| Crystal | Space group | System | Method | Remark | Result | measured |
|---|---|---|---|---|---|---|
| RhSc₃S₆ | R-3 | - | DFT-r2SCAN | - | volume 20 Å³/atom | - |
| CeAm₂N₃ | Immm | - | DFT-r2SCAN | - | magnetic moment 2.2 μB/atom | - |
| KMgAs | P4/nmm | - | r2SCAN+rVV10 | - | bulk modulus 32 GPa | - |
| Ta₂WAu | Cmmm | - | DFT-r2SCAN | - | interband ε2 (3 eV) 17; interband ε2 (5 eV) 14 | - |
| Mn3B4 | Immm | - | PBEsol+DMFT | - | calculated band gap 0.0 eV | band gap = 0 eV (metallic, no gap) |
| Sr₂Cu₃Ga₄Ge | P-4m2 | Sn replacing Ge, 1 out of 4 | WC | - | density of states within about 0.4 eV of the Fermi level 0.387 states/eV per atom | - |
| indium(II) selenide | I4/mmm | - | PBEsol+D3 | doubtful: it includes the strain energy of another functional's geometry | energy relative to the R3m structure -29.57 meV/atom | - |
| Si₃C | P-3m1 | neutral vacancy on the Si sublattice (next to 4 Si), 32-atom supercell, Si-rich conditions | PET-MAD-S 1.6 (machine-learned potential) | - | formation energy 0.6 eV | - |
| SrCaZnSn | F-43m | - | DFT-r2SCAN | - | states at the Fermi level per eV per atom of its element (Sr 4d) 0.078; states at the Fermi level per eV per atom of its element (Ca 3d) 0.060; states at the Fermi level per eV per atom of its element (Zn 3d) 0.00; states at the Fermi level per eV per atom of its element (Sn 5s) 0.002; states at the Fermi level per eV per atom of its element (Sn 5p) 0.041 | - |
| Tl2UGeS4 | P2/m | - | r2SCAN+rVV10 | - | electron effective mass 2.40 m_e | - |
| Sr₃B₂S₆ | C2/c | 600 K | DFT-r2SCAN | - | frequency below which heat is carried in 100 nm grains (50%) 53 cm-1; frequency below which heat is carried in 100 nm grains (90%) 110 cm-1 | - |
| Ba₂AgAuAs₂ | P-6m2 | - | r2SCAN+rVV10 | - | colour CIELAB (L*) 74; colour CIELAB (a*) -6; colour CIELAB (b*) 5; colour CIELAB (C*) 8 | - |
| Sr₂MgRuO₆ | C2/m | - | DFT-r2SCAN | - | density 5.44 g/cm³ | - |
| Ni₈Si₂Sb | C2/m | - | DFT-r2SCAN | - | unscreened plasma energy of free electrons 3.51 eV; least unscreened plasma energy over polarisations 2.79 eV; lowest plasmon 18.60 eV; plasmonic quality −ε1/ε2 at 633 nm 0.09; sunlight absorbed by an opaque piece 42 %; daylight through a 10 nm film 27 % | - |
| TiV₄Ga | Cmmm | - | DFT-r2SCAN | - | electrons per atom (filled shells, Ga 4p) 2.8; band centre from the Fermi level (filled shells, Ga 4p) -2.79 eV | - |
| Ba₂InOsO₆ | Fm-3m | - | DFT-r2SCAN | - | bulk over shear modulus 1.86; longitudinal sound speed 5.87 km/s; transverse sound speed 3.29 km/s; mean sound speed 3.66 km/s; Debye temperature 452 K; minimum lattice thermal conductivity 1.2 W/(m K) | - |
| MnInCr4S8 | F-43m | at 300 K | DFT-r2SCAN | metallic, and in good metals electrons carry most of the heat; the lattice part leaves out scattering by electrons, so may be too high | lattice thermal conductivity 9.7 W/(m K); isotopically pure lattice thermal conductivity 9.8 W/(m K); lattice thermal conductivity in 100 nm grains 4.7 W/(m K); lattice thermal diffusivity 5.0 mm²/s; isochoric heat capacity 1.95 MJ/(m³ K); heat capacity weighted anharmonic linewidth percent of frequency 0.79 | - |
| cubic diindium trioxide | - | Be replacing In | DFT-HSE06 | the host may rearrange around Be_In(+1) | net spin moment (charge +1) 2 μB | - |
| La2PdSi3 | P6/mmm | - | DFT-r2SCAN | - | shear modulus 61.7 GPa; Young's modulus 152 GPa; Poisson ratio 0.23; density 5.88 g/cm³; hydrostatic bulk modulus 94.0 GPa; universal anisotropy index 0.14 | - |
| LiRhGeO₄ | Imma | - | DFT-HSE06 | - | calculated least direct gap 3.88 eV; calculated band gap with spin-orbit coupling 3.74 eV; density 5.69 g/cm³; energy above competing phases -85 meV/atom | LiRhGeO4 (spinel): density = 5.55 g/cm³ (X-ray density) |
| TiGeO₃ | I4/m | - | r2SCAN+U+rVV10 shifted to the HSE06 gap | - | refractive index at long wavelengths 2.24; electronic permittivity 5.00; refractive index at 589 nm 2.34; birefringence at long wavelengths 0.018; birefringence at 589 nm 0.018; onset of direct absorption at 1 per μm 3.70 eV | - |
| Sr₂LaIn₂Sb₄ | C2/m | - | r2SCAN+rVV10 | - | field gradient Vzz (Sr) 1.63 ×10²¹ V/m²; field gradient's asymmetry (Sr) 0.04; quadrupole coupling size (Sr) 12.0 MHz; highest NQR line (Sr) 2.00 MHz; field gradient Vzz (La) 6.69 ×10²¹ V/m²; field gradient's asymmetry (La) 0.23 | - |
| Sc₆C₂O₂N | C2/m | - | DFT-r2SCAN | - | elastic constant (C46) -13.9 GPa | - |
| Sr₈NiMn₂N₈ | C2/m | - | DFT-r2SCAN | - | states at the Fermi level 0.24 per eV per atom | - |
| Mn7Fe2Co3Ni6 | P4/mmm | - | DFT-r2SCAN | - | density 7.78 g/cm³; energy above competing phases 1 meV/atom; cohesive energy 4.39 eV/atom; states at Fermi level 0.33 per eV per atom | - |
| (11-20)-oriented phenacite-type zinc orthogermanate surface | - | - | DFT-r2SCAN | - | surface energy 1.0 J/m2 | - |
| (110)-oriented Sr₃Tl₅ surface | Cmcm | outermost layer Tl, subsurface Sr | DFT-r2SCAN | - | outer atoms move out from slab middle (Tl) -0.22 Å | - |
| Y₃Ga₄Ge₂ | C2/m | - | DFT-r2SCAN | - | plasma frequency 3.87 eV; rms Fermi velocity 6.82 ×10⁵ m/s; resistivity times mean free path 23.0 ×10⁻¹⁶ Ω m²; lowest plasma frequency 3.68 eV; highest plasma frequency 4.06 eV; resistivity times mean free path along best axis 21.3 ×10⁻¹⁶ Ω m² | - |
| BaCu₂ZrS₄ | I222 | - | DFT-r2SCAN | - | refractive indices for light polarised (along a) 2.584; refractive indices for light polarised (along b) 2.419; refractive indices for light polarised (along c) 2.483 | - |
| NiPd2Zn3 | P4/mmm | - | DFT-r2SCAN | - | calculated band gap 0.0 eV | - |
| monoclinic aluminum orthoniobate | - | Rh replacing Nb, 1 out of 6 | DFT-PBEsol | - | net spin moment of the cell 2 μB; largest spin moment on one atom 0.794 μB | - |
| CH₂ClHgN₅ | P2₁/c | - | r2SCAN+rVV10 | - | elastic constant (C44) 7.7 GPa; elastic constant (C55) 45.9 GPa; elastic constant (C66) 9.7 GPa; elastic constant (C15) 32.2 GPa; elastic constant (C25) 5.2 GPa; elastic constant (C35) 28.7 GPa | - |